[HSE06+D3] C4H8N2S2 [C2/c], at 6 GPa: calculated bandgap energy = 4.5 eV
[DFT-r2SCAN] tetragonal Cu1 Ti3 Zn2 [#123]: C_abs/V of a small sphere in water (400–700 nm) = 16 μm²/μm³, C_abs/V of a small sphere in water (700–1350 nm) = 6.9 μm²/μm³
[DFT-r2SCAN] tetragonal Fe3 Ta1 V2 [#123]: ε1 at 633 nm = 0.05, Im(ε) at 633 nm = 19
[DFT-r2SCAN] monoclinic Ge2 Na2 S6 Zn1 [#9]: average electron effective mass = 0.75 m₀
[DFT-r2SCAN] hexagonal Sc6 Y1 Zr1 [#187]: ε1 at 633 nm = -0.23, Im(ε) at 633 nm = 22
[r²SCAN+rVV10] Ag (110) [Fm-3m]/Ca3PN (110) [Pm-3m] stack (remark: this method failed a lab check: work of separation): work per unit area to separate the interface into two free surfaces = 1.42 J/m2
[r²SCAN+rVV10] orthorhombic Cd4 Se1 Te3 [#25]: electric field gradient (EFG) Vzz at selenium nuclei = 3.46 ×10²¹ V/m², ηQ(Se) = 0.89
[DFT-r2SCAN] monoclinic Ag1 O4 Te1 [#14]: electron density-of-states effective mass = 0.98 m₀, NC (300 K) = 2.4e+19 cm⁻³, CB1–CB2 separation within the CBM spin channel = 0.31 eV, effective hole mass = 3.2 m₀, hole DOS mass mdh = 6.6 m₀, effective valence band density of states (300 K) = 4.2e+20 cm⁻³
[DFT-HSE06] orthorhombic Mo1 Rh1 Ta6 W4 [#44]: D(E) averaged from about 0.4 eV below to about 0.4 eV above EF = 0.445 states/eV per atom
[r²SCAN+rVV10 with HSE06 band edges] tetragonal As4 Be1 Mg1 Sn2 [#82], Vac_As center: zero-phonon line (ZPL) for electron capture at q = 0 = 0.78 eV, Franck–Condon relaxation energy on electron trapping by the 0 charge state = 0.24 eV, average phonon energy for electron capture in charge state 0 = 22 meV, lower bound on the Huang–Rhys factor S for electron capture in charge state 0 = 10.8, classical energy barrier to non-radiative electron capture by the defect in charge state 0 = 0.31 eV, peak photon energy emitted if electron capture by the 0 charge state is radiative = 0.54 eV
[DFT-PBEsol] monoclinic Li2 N6 Ti3 V1 [#12]: density = 4.58 g/cc, Fermi-level density of states = 0.21 per eV per atom
[DFT-r2SCAN] monoclinic Al9 Fe3 La1 [#12]: total magnetic moment per atom = 0.4 μ_B/atom
[r²SCAN with HSE06 band edges] BP (001) covered by Sm (remark: this method failed a lab check: a barrier's change between two contacts on one III–V crystal; this method failed a lab check: a barrier's change between two nitrides or other such compounds on Si or Ge; 4f levels left out): Schottky barrier height for electrons = 0.88 eV, Schottky barrier height for holes = 1.07 eV
[r²SCAN with HSE06 band edges] MgO [Fm-3m], interstitial Zn, in the growth that favours it most (remark: further charges may be stable): E_form at the VBM (q = +1) = 6.08 eV, E_form at the VBM (q = 0) = 11.71 eV
[DFT-r2SCAN] rhombohedral Cd1 O3 Pb1 [#148]: cell volume per atom = 14 Å³ per atom
[DFT-HSE06] cubic O8 Ti1 Zr3 [#206]: total magnetic moment per atom = 0.0 μ_B/atom
[DFT-r2SCAN] monoclinic Au1 Ca3 Sn3 [#12]: average Bader volume of Ca = 15.5 Å³, average Bader volume of Au = 31.4 Å³, average Bader volume of Sn = 38.4 Å³
[DFT-HSE06] monoclinic HfO2 [#14], nearest-neighbor N_i–Si_Hf pair: transition level ε(+/−) measured from the VBM = 2.64 eV, transition level ε(+/−) measured down from the CBM = 3.05 eV
[r²SCAN+U+rVV10] monoclinic As3 F20 Fe2 H3 O2 [#12]: bulk modulus B = 9 GPa
[r²SCAN+rVV10] tetragonal Cs2 I7 Pb2 Rb1 [#139]: Rb quadrupolar coupling magnitude = 1.72 MHz, highest Rb NQR frequency = 0.859 MHz, electric field gradient (EFG) Vzz at lead nuclei = -5.16 ×10²¹ V/m², ηQ(Pb) = 0.00
[r²SCAN+rVV10] claudetite (As2O3) [P21/c]: C44 = 14.6 GPa, C55 = 13.9 GPa, C66 = 14.5 GPa, C15 = -3.0 GPa, C25 = 5.9 GPa, C35 = -2.2 GPa
[SCAN0] trigonal Hf1 S4 Sn1 [#156], uniaxially strained by +1.5% along [1-100]: calculated bandgap energy = 2.9 eV
[DFT-r2SCAN] high-pressure UO3: mean vibrational wavenumber of the U sublattice = 149 1/cm, mean vibrational wavenumber of the O sublattice = 388 1/cm
[DFT-r2SCAN] tetragonal Cu1 F6 Rb3 [#87]: total magnetic moment per atom = 0.0 μ_B/atom
[DFT-r2SCAN] monoclinic Cl1 H2 Lu1 O2 [#11]: heat of formation = -2.3 eV atom⁻¹
[DFT-r2SCAN] orthorhombic In2 La1 [#74]: room-temperature resistivity = 88 micro-ohm cm
[DFT-HSE06] β-Ga2O3, nearest-neighbor Si_Ga–S_O pair (remark: S_O–Si_Ga(+5) has rearranged away from the named sites; S_O–Si_Ga(+5) may not be converged; the host may rearrange around S_O–Si_Ga(+5)): transition level ε(5+/3+) measured from the VBM = 0.98 eV, transition level ε(5+/3+) measured down from the CBM = 3.20 eV
[DFT-r2SCAN] orthorhombic Ga5 La3 [#63]: C_abs/V of a small sphere in water (400–700 nm) = 16 μm²/μm³, C_abs/V of a small sphere in water (700–1350 nm) = 5.0 μm²/μm³
[r²SCAN+rVV10 shifted to the HSE06 gap] triclinic C15H15N5O4 [#2]: RI at 589 nm (almost normal to the bc plane) = 1.76, n (λ = 589 nm, E at 9° to c) = 2.61, RI at 589 nm (vibration direction 38° from b) = 5.24
[N12] BaCoBi2 [Cmcm], spins ferromagnetic: total magnetic moment per atom = 0.1 μ_B/atom
[r²SCAN+U] LiNbO3-type NiTiO3, at T = 300 K: lattice thermal conductivity = 13 W m-1 K-1, kL (no isotope scattering) = 13 W m-1 K-1, κ_lat (grain size 100 nm) = 8.2 W m-1 K-1, lattice thermal diffusivity (D_lat) = 4.3 mm²/s, CV/V = 3.10 MJ/(m³ K), heat-capacity-weighted anharmonic linewidth-to-frequency ratio in percent = 1.6
[DFT-r2SCAN] orthorhombic Ru6 Sc5 Sn1 [#65]: worst-axis ρ0λ = 11.8 ×10⁻¹⁶ Ω m²